Sc2Se3 (space group P21/m)
functional: DFT-PBEsol
lowest ω_opt(Γ) (< 0 if imaginary): 64.20 cm^-1
mean linear expansion coefficient α at 300 K: 12.40 ppm/K
Grüneisen constant γ at 300 K: 0.932
constant-pressure heat capacity at 300 K: 118.80 J/(mol K)
entropy at 298.15 K: 172.70 J/(mol K)

CoHf4Si (space group I422)
functional: DFT-r2SCAN
energy above the convex hull: 82 meV/atom
atomization energy per atom: 6.26 eV per atom
D(EF): 0.65 per eV per atom
bare electronic specific heat coefficient γ: 9.18 mJ/(mol K²)
calculated density: 12.12 g cm⁻³
formation enthalpy with spin-orbit coupling: -0.456 eV per atom

Ca2GaPt2 (space group C2/c)
functional: DFT-r2SCAN
energy above the convex hull: 0.0 meV/atom
atomization energy per atom: 4.73 eV per atom
D(EF): 0.30 per eV per atom
bare electronic specific heat coefficient γ: 3.55 mJ/(mol K²)
calculated density: 8.50 g cm⁻³
formation enthalpy with spin-orbit coupling: -1.025 eV per atom

Zr3PtP (space group Cmcm)
functional: DFT-r2SCAN
energy above the convex hull: 83 meV/atom
atomization energy per atom: 6.34 eV per atom
D(EF): 0.46 per eV per atom
bare electronic specific heat coefficient γ: 5.45 mJ/(mol K²)
calculated density: 8.20 g cm⁻³
formation enthalpy with spin-orbit coupling: -1.116 eV per atom